1. LaTiIr2Ga (#119): r2SCAN energy above the ground-state hull 29 meV/atom, cohesive energy per atom 6.01 eV atom⁻¹, electronic DOS g(EF) 0.73 per eV per atom, unrenormalized Sommerfeld coefficient γ0 8.55 mJ/(mol K²), mass per unit volume 11.02 g cm⁻³, formation energy with SOC -0.858 eV atom⁻¹
2. Ba2Sc2(B2O5)(BO3)2 (C2/c): r2SCAN heat capacity at constant volume (50 K) 59 J/(mol K), heat capacity at constant volume (100 K) 139 J/(mol K), heat capacity at constant volume (200 K) 245 J/(mol K), heat capacity at constant volume (298 K) 308 J/(mol K), heat capacity at constant volume (600 K) 403 J/(mol K), heat capacity at constant volume (1000 K) 445 J/(mol K)
3. Re3Ni (#221), element: Ni: r2SCAN, harmonic ratio of upper to lower edge energy of the lowest-energy phonon gap with the r2SCAN meta-GGA (taken as 1 if gapless) 1.19, zero-point energy (ZPE) calculated with r2SCAN 28.8 meV/atom, r2SCAN phonon entropy Sph(298 K) 135.6 J/(mol K), nickel phonon band centre ωav (r2SCAN) 212 1/cm, ⟨F⟩_Ni (r²SCAN) 159 N/m, one-dimensional root-mean-square displacement of nickel at 0 K from r2SCAN 0.0376 Å
4. La2Ga (#62): r2SCAN energy above the ground-state hull 4 meV/atom, cohesive energy per atom 4.06 eV atom⁻¹, electronic DOS g(EF) 0.62 per eV per atom, unrenormalized Sommerfeld coefficient γ0 4.41 mJ/(mol K²), mass per unit volume 6.51 g cm⁻³
5. Mg2Mn(CN2)3 (P-3m1): harmonic phonons (r2SCAN, with PBEsol+U's Born charges) frequency of the most unstable phonon mode from r2SCAN (negative, or 0 if all modes are stable) 0 1/cm, highest frequency in the r²SCAN phonon dispersion 2280 1/cm, average phonon frequency (r2SCAN) 576 1/cm, ratio of upper to lower edge energy of the lowest-energy phonon gap with the r2SCAN meta-GGA (taken as 1 if gapless) 1.27, zero-point energy (ZPE) calculated with r2SCAN 107.2 meV/atom, r2SCAN phonon entropy Sph(298 K) 186 J/(mol K)
6. RbGaH2AsO4F3 (#15): r2SCAN heat capacity at constant volume (50 K) 53 J/(mol K), heat capacity at constant volume (100 K) 106 J/(mol K), heat capacity at constant volume (200 K) 170 J/(mol K), heat capacity at constant volume (298 K) 206 J/(mol K), heat capacity at constant volume (600 K) 254 J/(mol K), heat capacity at constant volume (1000 K) 275 J/(mol K)
7. Pd4GeSe8 (R-3m): r2SCAN energy above the ground-state hull 88 meV/atom, cohesive energy per atom 3.38 eV atom⁻¹, electronic DOS g(EF) 0.42 per eV per atom, unrenormalized Sommerfeld coefficient γ0 12.9 mJ/(mol K²), mass per unit volume 6.50 g cm⁻³
8. AgMn2SnSe4 (#121): r2SCAN+rVV10 energy above the ground-state hull 104 meV/atom, cohesive energy per atom 3.59 eV atom⁻¹, electronic DOS g(EF) 0.03 per eV per atom, unrenormalized Sommerfeld coefficient γ0 0.56 mJ/(mol K²), mass per unit volume 5.04 g cm⁻³, formation energy with SOC -0.536 eV atom⁻¹
9. Ca2ZrO4 (Pbam): r2SCAN, harmonic, at constant volume harmonic heat capacity CV at 298 K (r2SCAN) 139.3 J/(mol K)
10. Ce3Pr2NdN6 (#12): r2SCAN energy above the ground-state hull 0.0 meV/atom, electronic DOS g(EF) 0.52 per eV per atom, unrenormalized Sommerfeld coefficient γ0 14.8 mJ/(mol K²), mass per unit volume 7.67 g cm⁻³, μ_tot (excl. Pr 4f and Nd 4f moments) 0.00 μB per formula unit
11. La3Zn8Al3 (#71): r2SCAN energy above the ground-state hull 60 meV/atom, cohesive energy per atom 2.84 eV atom⁻¹, electronic DOS g(EF) 0.54 per eV per atom, unrenormalized Sommerfeld coefficient γ0 17.8 mJ/(mol K²), mass per unit volume 6.13 g cm⁻³
12. B2 YZn (#221): r2SCAN energy above the ground-state hull 0.0 meV/atom, cohesive energy per atom 3.18 eV atom⁻¹, electronic DOS g(EF) 0.95 per eV per atom, unrenormalized Sommerfeld coefficient γ0 4.48 mJ/(mol K²), mass per unit volume 5.65 g cm⁻³
13. CaCu4Ga6 (P-6m2): r2SCAN energy above the ground-state hull 48 meV/atom, cohesive energy per atom 3.37 eV atom⁻¹, electronic DOS g(EF) 0.30 per eV per atom, unrenormalized Sommerfeld coefficient γ0 7.7 mJ/(mol K²), mass per unit volume 6.83 g cm⁻³
14. hafnium(IV) sulfide (HfS2) (#227): PET-OMAD-S (machine-learned potential) wavenumber of the lowest-lying optical phonon at the Brillouin zone centre (negative if imaginary) 48.40 1/cm, directionally averaged linear coefficient of thermal expansion (CTE) at 300 K 6.861 ×10⁻⁶ K⁻¹, mean Gruneisen parameter ⟨γ⟩ (300 K) 0.540, isobaric heat capacity Cp at T = 300 K 68.40 J/(mol K), standard entropy at 298.15 K 92.28 J/(mol K)
15. Hf5Rh6Au (#71): r2SCAN energy above the ground-state hull 17 meV/atom, cohesive energy per atom 6.55 eV atom⁻¹, electronic DOS g(EF) 0.49 per eV per atom, unrenormalized Sommerfeld coefficient γ0 13.8 mJ/(mol K²), mass per unit volume 14.03 g cm⁻³, formation energy with SOC -0.902 eV atom⁻¹
16. ScTiIn (#63): r2SCAN energy above the ground-state hull 31 meV/atom, cohesive energy per atom 4.04 eV atom⁻¹, electronic DOS g(EF) 0.53 per eV per atom, unrenormalized Sommerfeld coefficient γ0 3.75 mJ/(mol K²), mass per unit volume 5.50 g cm⁻³
17. V6CrSn (#200): r2SCAN energy above the ground-state hull 54 meV/atom, cohesive energy per atom 4.37 eV atom⁻¹, electronic DOS g(EF) 0.47 per eV per atom, unrenormalized Sommerfeld coefficient γ0 8.88 mJ/(mol K²), mass per unit volume 7.00 g cm⁻³, formation energy with SOC -0.020 eV atom⁻¹
18. La3Ta2N6 (#139): r2SCAN phonon entropy at 50 K 24 J/(mol K), phonon entropy at 100 K 84 J/(mol K), phonon entropy at 200 K 189 J/(mol K), phonon entropy at 298 K 272 J/(mol K), phonon entropy at 600 K 442 J/(mol K), phonon entropy at 1000 K 576 J/(mol K)
19. CuInTiTe3 (#63): r2SCAN+rVV10 energy above the ground-state hull 83 meV/atom, cohesive energy per atom 3.68 eV atom⁻¹, electronic DOS g(EF) 0.16 per eV per atom, unrenormalized Sommerfeld coefficient γ0 2.22 mJ/(mol K²), mass per unit volume 6.67 g cm⁻³, formation energy with SOC -0.471 eV atom⁻¹
20. Ta4NbCr (#123): r2SCAN energy above the ground-state hull 61 meV/atom, cohesive energy per atom 6.90 eV atom⁻¹, electronic DOS g(EF) 1.08 per eV per atom, unrenormalized Sommerfeld coefficient γ0 15.30 mJ/(mol K²), mass per unit volume 14.15 g cm⁻³, formation energy with SOC 0.048 eV atom⁻¹
21. Hf2Ga5 (#127): r2SCAN energy above the ground-state hull 113 meV/atom, cohesive energy per atom 4.18 eV atom⁻¹, electronic DOS g(EF) 0.61 per eV per atom, unrenormalized Sommerfeld coefficient γ0 10.01 mJ/(mol K²), mass per unit volume 9.14 g cm⁻³, formation energy with SOC -0.338 eV atom⁻¹
22. ordered Hf0.5Ti0.5Au4Zn3 (#65): PBEsol+DMFT electronic specific heat coefficient Cel/T 9.032 mJ/(mol K²)
23. BaPd2SnSb (#129): PBEsol+DMFT electronic specific heat coefficient Cel/T 6.170 mJ/(mol K²)
24. Sr3Au4Al4 (#217): r2SCAN energy above the ground-state hull 2 meV/atom, cohesive energy per atom 3.73 eV atom⁻¹, electronic DOS g(EF) 0.76 per eV per atom, unrenormalized Sommerfeld coefficient γ0 19.6 mJ/(mol K²), mass per unit volume 7.46 g cm⁻³, formation energy with SOC -0.716 eV atom⁻¹
25. Sr2Ni4Ga3Si (#115): r2SCAN energy above the ground-state hull 104 meV/atom, cohesive energy per atom 3.94 eV atom⁻¹, electronic DOS g(EF) 0.59 per eV per atom, unrenormalized Sommerfeld coefficient γ0 13.9 mJ/(mol K²), mass per unit volume 6.22 g cm⁻³
26. Hf3P4 (#129): PET-MAD, harmonic, on a structure that the potential relaxed and DFT didn't MLIP ratio of the top to the bottom of the first phonon gap (1 if gapless) 1.13, ZPE (MLIP) 40.5 meV/atom, vibrational entropy at 298 K from a machine-learning potential 206.5 J/(mol K)
27. Mn8B3C (P422): PBEsol+DMFT electronic specific heat coefficient Cel/T 38.50 mJ/(mol K²)
28. PrCuPb (#194): r2SCAN (remark: 4f levels left out) energy above the ground-state hull 46 meV/atom, electronic DOS g(EF) 0.24 per eV per atom, unrenormalized Sommerfeld coefficient γ0 1.68 mJ/(mol K²), mass per unit volume 9.15 g cm⁻³, formation energy with SOC -0.496 eV atom⁻¹
29. barium manganese niobate (Ba3MnNb2O9) (#164): r2SCAN+U phonon entropy at 50 K 30 J/(mol K), phonon entropy at 100 K 106 J/(mol K), phonon entropy at 200 K 253 J/(mol K), phonon entropy at 298 K 369 J/(mol K), phonon entropy at 600 K 603 J/(mol K), phonon entropy at 1000 K 788 J/(mol K)
30. RuCo2NiAl2 (#156), at 7.5 GPa: PBEsol+DMFT electronic specific heat coefficient Cel/T 30.954 mJ/(mol K²)
31. Fe4Pd5Au (P4/mmm): r2SCAN energy above the ground-state hull 15 meV/atom, cohesive energy per atom 4.38 eV atom⁻¹, electronic DOS g(EF) 0.65 per eV per atom, unrenormalized Sommerfeld coefficient γ0 15.2 mJ/(mol K²), mass per unit volume 11.11 g cm⁻³, formation energy with SOC -0.124 eV atom⁻¹
32. Tl3Ce2CrSe6 (#12): r2SCAN+rVV10 energy above the ground-state hull 61 meV/atom, cohesive energy per atom 4.21 eV atom⁻¹, electronic DOS g(EF) 0.49 per eV per atom, unrenormalized Sommerfeld coefficient γ0 13.8 mJ/(mol K²), mass per unit volume 6.95 g cm⁻³, formation energy with SOC -1.194 eV atom⁻¹